Calculated properties

[r2SCAN+rVV10 with HSE06 band edges] Cu2ZnSiTe4(001) covered by ZnFe2O4(100): VBO (film relative to the substrate) = -1.70 eV, CBO (film relative to the substrate) = 0.31 eV
[DFT-PBEsol] Ga2InRu6Hf3 in Immm, No. 71: isotropic aggregate V_P = 5.088 km/s, shear sound speed (polycrystalline) = 2.602 km/s, elastic-constant Debye temperature T_D = 349.1 K
[r2SCAN+rVV10] SiPF in P3m1, No. 156: energy separation between the two highest valence bands = 0.00 eV
[DFT-PBEsol] Pb2SnZnSe4 in Pm: CBM effective mass = 0.44 m0
[hybrid DFT (HSE06)] AgCuHgSiS4 in I-4, Hg on Ag's site: (0/+) charge transition level above the VBM = 1.45 eV, (0/+) charge transition level below the CBM = 0.01 eV
[r2SCAN+rVV10] film of LaOF(101) on CaZn2P2(0001): ideal work of separation (W_sep) = 1.18 J/m², closest atomic contact across the interface = 2.00 Å, interface dipole potential step ΔV = -1.35 eV
[r2SCAN with HSE06 band edges] CdHgMg2S4 in I-42m, No. 121, Sm_Hg, at the chemical potential limit most favorable to the defect: energy of defect formation with the Fermi level at the gap centre = 0.90 eV
[DFT (r2SCAN)] AuLuSi in P-6m2, No. 187, (10-10)-oriented surface, top layer Lu, then Si: WF = 2.72 eV
[DFT (r2SCAN)] K2RuN3O5Cl3 in P21/m, No. 11: elastic stiffness constant C44 = 9.7 GPa, elastic stiffness constant C55 = 10.5 GPa, elastic stiffness constant C66 = 9.2 GPa, elastic stiffness constant C15 = -4.0 GPa, elastic stiffness constant C25 = -1.8 GPa, elastic stiffness constant C35 = -6.2 GPa
[DFT (r2SCAN)] ZnSr2Si2 in C2/m, No. 12: ω_p = 1.97 eV, v_F,rms = 3.52 ×10⁵ m/s, ρ·λ = 52.3 ×10⁻¹⁶ Ω m², minimum plasma energy ħω_p = 1.17 eV, largest principal value of ω_p = 2.86 eV, resistivity–mean free path product along the best axis = 29.0 ×10⁻¹⁶ Ω m²
[rMS-RPBEl] FeHfCa2O6 in Fm-3m, No. 225, in the Ba2HfFeO6 lattice: DOS near E_F (about ±0.2 eV) = 0.426 states/eV per atom, spin polarization near E_F = -100 %, highest spin moment of any atom = 1.685 μB
[r2SCAN shifted to the HSE06 gap] Mo3Y2O12 in C2/c, No. 15: refractive index extrapolated to infinite wavelength = 2.11, electronic part of the relative permittivity (ε_el) = 4.47, real part of the complex refractive index at 589 nm = 2.17, long-wavelength birefringence = 0.094, double refraction for 589 nm light = 0.104, Abbe coefficient = 26 [experimental value: Mo3Y2O12 (phase not stated): refractive index 2.031 (at 589 nm)]
[DFT (r2SCAN)] Y5Si3 in I4/mcm, No. 140: interstitial electron count per f.u. = 0.09
[DFT (r2SCAN)] TaCrB in Pnma: bulk modulus B_0 = 292 GPa
[r2SCAN+rVV10] SnSe2 in R-3m, No. 166: energy separation between the two highest valence bands = 0.23 eV
[DFT (r2SCAN)] CuEr2Ge4O12 in P-1, No. 2: B/G = 2.24, longitudinal speed of sound = 5.26 km/s, transverse sound velocity = 2.78 km/s, average sound velocity = 3.11 km/s, Debye temp. = 394 K, minimal lattice thermal conductivity (k_min) = 1.1 W m-1 K-1